Cu in an interstitial position in rhombohedral bismuth triiodide (R-3) (optimal growth conditions for forming the defect) was studied in r2SCAN+rVV10 with HSE06 band edges (remark: further charges may be stable), where its formation energy with Fermi level in mid gap equals 0.76 eV.
yttrium phosphate (Cmcm) was studied in r2SCAN, where its electron density of states mass equals 11 m_e, its effective density of conduction states at 300 K equals 8.7e+20 per cm³, its distance to the next conduction band equals 0.00 eV, its hole mass equals 2.8 m_e, its hole density of states mass equals 4.1 m_e and its effective density of valence states at 300 K equals 2.1e+20 per cm³.
Within PBEsol, CdAg2SiSe3Te (Cm) (at 0.5 GPa) (remark: doubtful: the gap is so narrow that the bands may be inverted) is found to have a hole mass (harmonic mean over directions) of 0.770 m_e.
Within r2SCAN+rVV10, the (001) surface of DySI (Pmmn) (ending in I over Dy) is found to have an outer atoms move out from slab middle (I) of 0.02 Å.
Cu2Bi2O2TeS (P4mm) was studied in r2SCAN, where its static dielectric constant equals 113.0.
Within r2SCAN, Sc2La2SrO7 (I4/mmm) (remark: has imaginary modes) is found to have a most imaginary phonon frequency of -150 cm-1, a highest phonon frequency of 777 cm-1 and a highest longitudinal phonon frequency at gamma of 744 cm-1.
amorphous As27Ge27S26Se20 was studied in r2SCAN+rVV10 (remark: a learned potential made the glass), where its density equals 4.00 g/cm³.
Mn16SiGe (C2/m) was studied in AM05, where its volume equals 10.5 Å³ per atom.
Within r2SCAN, InAg3Sr4 (Pmm2) is found to have an elastic constant (C44) of 17.6 GPa, an elastic constant (C55) of 14.2 GPa and an elastic constant (C66) of 19.7 GPa.
Ba2BiS3 (Immm) was studied in r2SCAN+rVV10, where its states at Fermi level with spin-orbit coupling equals 0.10 per eV per atom.
Zn2ScSi2 (C2/m) was studied in r2SCAN (remark: metallic, and in good metals electrons carry most of the heat), where its bulk over shear modulus equals 1.80, its longitudinal sound speed equals 5.76 km/s, its transverse sound speed equals 3.26 km/s, its mean sound speed equals 3.62 km/s, its Debye temperature equals 421 K and its minimum lattice thermal conductivity equals 1.0 W/(m K).
Within PBEsol, a neutral native Hg interstitial in Hg4CdS2Se3 (Imm2) (30-atom supercell, referenced to the pure elements) is found to have a formation energy of 1.59 eV.
Within r2SCAN+rVV10 with HSE06 band edges, P213 CoSi(100) on I41/amd GdVO4(110) (remark: this method failed a lab check: a barrier's change between two metals on one substrate; 4f levels left out) is found to have an electron barrier of 0.46 eV and a hole barrier of 4.00 eV.
CdP2 (Pna21) was studied in PBEsol, where its bulk modulus equals 64 GPa.
Within r2SCAN+rVV10, a film of Ta2N(0001) on Cu(111) is found to have a work of separation of 4.47 J/m², a shortest distance across of 2.50 Å and a contact potential of 0.305 eV.
Within r2SCAN shifted to the HSE06 gap with spin–orbit coupling, BiLaOSe2 (P4/nmm) is found to have a refractive index at long wavelengths of 4.55, an electronic permittivity of 20.7, a refractive index at 589 nm of 2.56, a birefringence at long wavelengths of 2.101, a birefringence at 589 nm of 0.738 and an onset of direct absorption at 1 per μm of 0.47 eV.
TaCu2Al (P4/mmm) was studied in SG4, where its lowest optical phonon at the zone centre (negative if imaginary) equals 131.4 cm⁻¹.
Within r2SCAN+rVV10 with HSE06 band edges, the Te3SeO8(001)/BiNbO4(110) heterojunction is found to have a valence offset (film less substrate) of 0.696 eV and a conduction offset (film less substrate) of 0.472 eV.
ZnCu2SiTe2Se2(1 0 0) surface (Fmm2) (a half layer of Cu termination above Se) was studied in r2SCAN, where its theoretical gap at face equals 0.35 eV.
Within r2SCAN+rVV10, C14H6Br4F4I2N6 (P-1) is found to have a nearest neighbours (C–I) of 2.09 Å.
Within r2SCAN+rVV10, niobium oxide dibromide (C2) (for T = 600 K) is found to have a frequency below which heat is carried in 100 nm grains (50%) of 81 cm-1 and a frequency below which heat is carried in 100 nm grains (90%) of 698 cm-1.
Cu3O2 (Cmmm) was studied in r2SCAN+U, where its formation energy equals -0.61 eV per atom.
LaLi3Te3 (R-3) was studied in r2SCAN+rVV10, where its field gradient Vzz (Li) equals -0.016 ×10²¹ V/m², its field gradient's asymmetry (Li) equals 0.61, its quadrupole coupling size (Li) equals 0.015 MHz, its highest NQR line (Li) equals 0.008 MHz, its field gradient Vzz (La) equals -0.97 ×10²¹ V/m² and its field gradient's asymmetry (La) equals 0.00.
Zn2Ag2TeO6 (C2/m) was studied in r2SCAN (remark: doubtful), where its static dielectric constant equals 8.5.